[B3PW91] CdZn4S4Se (R3m, #160): theoretical smallest direct gap = 2.120 eV
[r2SCAN] Mo2Ni3Ge (P63/mmc): states at the Fermi level per eV per atom of its element (Mo 4d) = 0.86, states at the Fermi level per eV per atom of its element (Ni 3d) = 0.63, states at the Fermi level per eV per atom of its element (Ge 4s) = 0.032, states at the Fermi level per eV per atom of its element (Ge 4p) = 0.16
[r2SCAN+rVV10] Cd2Sn2Sb3P (C2), at 300 K: lattice thermal conductivity within one 100 nm grain (a) = 1.9 W/(m K), lattice thermal conductivity within one 100 nm grain (b) = 2.2 W/(m K), lattice thermal conductivity within one 100 nm grain (c) = 2.1 W/(m K)
[r2SCAN] LaCu2Al2 (I4/mmm, #139): field gradient Vzz (La) = 6.46 ×10²¹ V/m², field gradient's asymmetry (La) = 0.00, quadrupole coupling size (La) = 32.2 MHz, highest NQR line (La) = 6.90 MHz, field gradient Vzz (Cu) = -0.68 ×10²¹ V/m², field gradient's asymmetry (Cu) = 0.00
[HSE06+BSE] K3BiF6 (R3): binding energy of the lowest direct exciton = 2.119 eV, energy of the lowest bright exciton = 4.163 eV, refractive index at 589 nm with excitons = 1.617
[r2SCAN+rVV10] amorphous Si–Al–O (20.1 at.% Si, 15.8 at.% Al and 64 at.% O) (remark: a learned potential made the glass): density = 2.533 g/cm³, Young's modulus = 86.5 GPa, mean coordination of the cations = 4.12, mean bond length = 1.696 Å, formation energy = -3.02 eV/atom
[HSE06] (012)-oriented BaSr2TiO5 surface (Immm, #71), Sr termination above BaTiO5, from the bulk band edges: surface electron affinity = 0.78 eV
[r2SCAN] La3FeAu (C2/m, #12): density = 7.70 g/cm³
[HSE06 on a learned potential's paths] 3C-AlN, Al vacancy hopping, ion charge: 3, path: the easiest: migration barrier = 2.30 eV
[an optimally tuned hybrid (PBE-based)] Li3PS4 (Pmn2_1, #31): theoretical excess of the least direct gap over the band gap, by the optimally tuned hybrid = 0.00 eV, tuned share of exact exchange at short range = 37.0 %, spread of the Wannier function that it's tuned on = 3.12 Å²
[r2SCAN] Ca2ZnRhO6 (P21/c): bulk over shear modulus = 2.47, longitudinal sound speed = 6.80 km/s, transverse sound speed = 3.49 km/s, mean sound speed = 3.91 km/s, Debye temperature = 516 K, minimum lattice thermal conductivity = 1.5 W/(m K)
[HSE06] BeAm2Si2O7 (P-42_1m, #113): theoretical least direct gap = 1.57 eV